Calculated properties

r2SCAN predicts that the inner-shell 2p electrons of S atoms in vysotskite (PdS) in P4_2/m, no. 84 (reference: 2H-TaS2, in space group 194) has a binding energy with respect to the top of the valence band of 161.32 eV, a chemical shift of the core level of 0.51 eV, an initial-state contribution to the binding energy shift of 0.69 eV and a final-state contribution to the core-level shift of -0.18 eV.
r2SCAN predicts that the inner-shell 1s electrons of O atoms in NbO5V in Pnma, no. 62 (reference: IrO2, in space group 136) has a binding energy with respect to the top of the valence band of 527.87 eV, a chemical shift of the core level of -2.13 eV, an initial-state contribution to the binding energy shift of -3.19 eV and a final-state contribution to the core-level shift of 1.06 eV.